Computed values

Formula, Symmetry, System, Theory, Result
Ba6P3O, Cmc21, -, r²SCAN+rVV10, vibrational contribution to the entropy at 50 K 82 J/(mol K); vibrational contribution to the entropy at 100 K 189 J/(mol K); vibrational contribution to the entropy at 200 K 335 J/(mol K); vibrational contribution to the entropy at 298 K 429 J/(mol K); vibrational contribution to the entropy at 600 K 600 J/(mol K); vibrational contribution to the entropy at 1000 K 726 J/(mol K)
CoGa2VTe6, R-3m, -, "PET-OMat, harmonic, on a structure that the potential relaxed and DFT didn't", MLIP ratio of the top to the bottom of the first phonon gap (1 if gapless) 1.07; zero-point vibrational energy (ZPVE) from a machine-learning interatomic potential 23.1 meV atom⁻¹; vibrational contribution to the entropy at T = 298 K (ML potential) 422 J/(mol K)
Hf2NbIn, P4/mmm, temperature: 300, "PET-MAD, anharmonic (SCPH), at 300 K, on a structure that the potential relaxed and DFT didn't", "equilibrium volume at room temperature (SCPH, MLIP) 21.04 A^3/atom; MLP-based SCPH phonon entropy Sph at room temperature 164.0 J/(mol K)"
Co5Pt, Amm2, -, r²SCAN, energy above the ground-state hull 66 meV atom⁻¹; cohesive energy (E_coh) 4.90 eV per atom; density of states at the Fermi level 0.79 per eV per atom; bare Sommerfeld coefficient 11.22 mJ/(mol K²); calculated density 11.67 g/cm³; energy of formation including the spin-orbit interaction -0.011 eV per atom
CaAg2TeSe4, Imma, -, r²SCAN, energy above the ground-state hull 78 meV atom⁻¹; cohesive energy (E_coh) 3.09 eV per atom; density of states at the Fermi level 0.16 per eV per atom; bare Sommerfeld coefficient 3.04 mJ/(mol K²); calculated density 6.07 g/cm³; energy of formation including the spin-orbit interaction -0.560 eV per atom
Cu3Ga2, C2/m, -, r²SCAN, energy above the ground-state hull 70 meV atom⁻¹; cohesive energy (E_coh) 3.52 eV per atom; density of states at the Fermi level 0.26 per eV per atom; bare Sommerfeld coefficient 3.10 mJ/(mol K²); calculated density 8.56 g/cm³
HfCr6Ga6, Imm2, -, r²SCAN, energy above the ground-state hull 97 meV atom⁻¹; cohesive energy (E_coh) 3.51 eV per atom; density of states at the Fermi level 0.44 per eV per atom; bare Sommerfeld coefficient 13.4 mJ/(mol K²); calculated density 7.49 g/cm³; energy of formation including the spin-orbit interaction -0.100 eV per atom
Zr4AlC2Bi, P-6m2, -, r²SCAN, energy above the ground-state hull 45 meV atom⁻¹; cohesive energy (E_coh) 6.22 eV per atom; density of states at the Fermi level 0.27 per eV per atom; bare Sommerfeld coefficient 5.12 mJ/(mol K²); calculated density 7.18 g/cm³; energy of formation including the spin-orbit interaction -0.732 eV per atom
V4InAlN2, P-6m2, -, r²SCAN, energy above the ground-state hull 95 meV atom⁻¹; cohesive energy (E_coh) 5.07 eV per atom; density of states at the Fermi level 0.53 per eV per atom; bare Sommerfeld coefficient 9.92 mJ/(mol K²); calculated density 6.22 g/cm³
Mg4PtSn, C2/c, -, r²SCAN, energy above the ground-state hull 67 meV atom⁻¹; cohesive energy (E_coh) 3.06 eV per atom; density of states at the Fermi level 0.33 per eV per atom; bare Sommerfeld coefficient 4.62 mJ/(mol K²); calculated density 5.20 g/cm³; energy of formation including the spin-orbit interaction -0.424 eV per atom
SrGaGe, Imm2, -, r²SCAN, energy above the ground-state hull 20 meV atom⁻¹; cohesive energy (E_coh) 3.45 eV per atom; density of states at the Fermi level 0.37 per eV per atom; bare Sommerfeld coefficient 2.61 mJ/(mol K²); calculated density 5.12 g/cm³
Mn3N, Amm2, -, r²SCAN, energy above the ground-state hull 57 meV atom⁻¹; cohesive energy (E_coh) 3.94 eV per atom; density of states at the Fermi level 0.34 per eV per atom; bare Sommerfeld coefficient 3.24 mJ/(mol K²); calculated density 6.18 g/cm³
TiPdPb, F-43m, -, GGA-PBEsol, lowest optical phonon frequency at Γ (imaginary shown as negative) 165.2 cm⁻¹; average linear CTE at room temperature 9.161 10⁻⁶/K; thermodynamic Grüneisen parameter γth at room temperature 1.702; isobaric heat capacity at room temperature 72.21 J/(mol K); S(298.15 K) 108.81 J/(mol K); ne − no 0.000
Zn3Sn, P-1, -, r²SCAN, energy above the ground-state hull 120 meV atom⁻¹; cohesive energy (E_coh) 1.80 eV per atom; density of states at the Fermi level 0.25 per eV per atom; bare Sommerfeld coefficient 2.40 mJ/(mol K²); calculated density 7.14 g/cm³; energy of formation including the spin-orbit interaction 0.121 eV per atom
BaAuIn2Ga, I4mm, -, r²SCAN, energy above the ground-state hull 0.0 meV atom⁻¹; cohesive energy (E_coh) 3.24 eV per atom; density of states at the Fermi level 0.37 per eV per atom; bare Sommerfeld coefficient 4.35 mJ/(mol K²); calculated density 8.15 g/cm³; energy of formation including the spin-orbit interaction -0.631 eV per atom
Ca2Zn3Ga, Fmmm, -, r²SCAN, energy above the ground-state hull 31 meV atom⁻¹; cohesive energy (E_coh) 2.28 eV per atom; density of states at the Fermi level 0.52 per eV per atom; bare Sommerfeld coefficient 7.32 mJ/(mol K²); calculated density 4.49 g/cm³